DFT results

calcium iron nitride Ca₃FeN₃ (space group #63)
functional: r²SCAN
B/G ratio: 1.88
compressional wave velocity: 6.87 km/s
speed of sound (transverse waves): 3.83 km/s
Debye velocity: 4.26 km/s
Debye temp.: 512 K
glass limit of κ_lat: 1.3 W/(m·K)

As₃Ca₂ClO₁₂Pb₃ (space group #176)
functional: r²SCAN
in-plane (ab) hole effective mass: 6.6 m0
hole effective mass along the c axis: 0.84 m0

Rh-Pd-Pt-Cu compound RhPdPtCu (space group #99)
functional: r²SCAN
rhodium 4d density of states at the Fermi energy per eV per rhodium atom: 1.01
palladium 4d density of states at the Fermi energy per eV per palladium atom: 0.46
platinum 5d density of states at the Fermi energy per eV per platinum atom: 0.46
copper 3d density of states at the Fermi energy per eV per copper atom: 0.20

barium niobium oxide BaNb₂O₄ (space group #57)
functional: r²SCAN
Ba 5p PDOS per atom integrated over occupied states: 5.8
occupied Ba 5p band center relative to the valence band maximum: -13.99 eV
Nb 4d PDOS per atom integrated over occupied states: 3.3
occupied Nb 4d band center relative to the valence band maximum: -3.77 eV
O 2p PDOS per atom integrated over occupied states: 4.9
occupied O 2p band center relative to the valence band maximum: -5.62 eV

AsO₆VZn (space group #163)
functional: r²SCAN shifted to the HSE06 gap
photon energy hν at the 1 per micron onset of direct absorption: 2.99 eV
calculated energy difference ΔE (absorption onset minus band gap): 0.26 eV
photon energy hν at the 10 per micron onset of direct absorption: 3.13 eV
optical absorption coefficient for vertical transitions at a wavelength of 589 nm: 0.00 per μm
ideal solar cell efficiency η (thickness L = 0.5 μm, direct absorption): 4.3 %

PrSb3S6 (space group P21/m), (10-1) surface
functional: r²SCAN+rVV10
surface energy: 0.29 J/m2

potassium titanium telluride KTiTe₂ (space group #160), using the KZrTe₂ cell parameters
functional: TM
net magnetic moment μ: 0.25 μ_B/atom

Pd-Au-In compound PdAuIn₂ (space group #164), (10-11) face, top layer In, then Au and, on the other side, top layer Pd, then In
functional: r²SCAN
mean specific surface energy: 0.93 J/m2
isotropic part of the mean tensile surface stress: 0.4 N/m

S₄SbSc₆ (space group #63)
functional: r²SCAN
calculated electronic band gap: 0.00 eV

O₉P₂Ti₂ (space group #12), temp. 600 K
functional: r²SCAN
ω at 50% κ_ph accumulation: 88 cm^-1
ω at 90% κ_ph accumulation: 374 cm^-1

Ca-Rh-Cu compound CaRhCu (space group #74)
functional: r²SCAN
Rh 4d PDOS per atom integrated over occupied states: 8.8
centre of gravity of the occupied Rh 4d states with respect to the Fermi energy: -2.12 eV
Cu 3d PDOS per atom integrated over occupied states: 9.8
centre of gravity of the occupied Cu 3d states with respect to the Fermi energy: -3.04 eV

Fe-Co-Ni compound Fe₆Co₃Ni (space group #38)
functional: SOGGA
net magnetic moment μ: 2.08 μ_B/atom

Cd-Cr-Rh compound CdCrRh₂ (space group #123)
functional: r²SCAN
remark: doubtful: a missing or small moment may come from starting with too little spin, or none
V/N: 14.4 Å3/atom

Cmcm BaPd(010) on P6/mmm VB2(10-11)
functional: r²SCAN+rVV10
interface separation energy: 1.27 J/m2
d_min (film–substrate): 2.79 Å
work function of BaPd minus that of VB₂: -2.62 eV

AgAl(Te₁₋ₓSₓ)₂ (x = 0.896) (space group #122), substitutionally disordered alloy
functional: HSE06
calculated electronic band gap E_g with SOC included: 2.54 eV

potassium tetrahydridozincate (space group #62)
functional: r²SCAN
K 3p PDOS per atom integrated over occupied states: 6.0
occupied K 3p band center relative to the valence band maximum: -12.66 eV
Zn 3d PDOS per atom integrated over occupied states: 10
occupied Zn 3d band center relative to the valence band maximum: -4.96 eV
H 1s PDOS per atom integrated over occupied states: 1.6
occupied H 1s band center relative to the valence band maximum: -1.32 eV